DFT results

monoclinic NbAcCa2O6 (Pc) / DFT-r2SCAN / unit cell volume (20 atoms) 280.0 Å³
trigonal CuRu2 (P-3m1) / PW91 / unit-cell volume 40.65 Å³ / number of formula units Z 1 / volume per atom 13.55 Å³
orthorhombic PdCsBr3 (Fmmm) / r2SCAN+rVV10 / unit cell volume (Z = 8) 1616 Å³ / volume per atom 40.39 Å³
Pt3HfO8 (P2/m) / DFT-r2SCAN / unit cell volume 146.4 Å³ / number of formula units Z 1
hexagonal strontium tin oxide (SrSnO3) (P6_3/mmc) / PBE+D3(BJ) / cell volume V 155.2 Å³ / number of atoms in the cell 10
hexagonal SiSn (P-6m2) / DFT-PBE / conventional cell volume 111.3 Å³ / number of formula units Z 2
orthorhombic Cr3C (Immm) / HSEsol / unit cell volume 77.26 Å³ / number of atoms in the cell 8
trigonal In3La9O2 (P-3m1) / DFT-r2SCAN / cell volume V 402.9 Å³ / number of atoms in the cell 14
BaPbTaNbO6 (F-43m) / SCAN+rVV10 / unit cell volume (Z = 4) 537.3 Å³
rhombohedral Cu2Pd3 (R-3m) / EAM (force field) / volume of the unit cell (hexagonal axes, Z = 3) 207.4 Å³
monoclinic C3H8ClNO4 (P2_1/c) / HSE06+D3 / conventional cell volume 618.6 Å³ / number of formula units Z 4 / volume per atom 9.097 Å³
In2PAs (R3m) / DFT-PBE / volume of the conventional unit cell (hexagonal axes) 336.1 Å³ / number of formula units Z 3 / volume per atom 28.01 Å³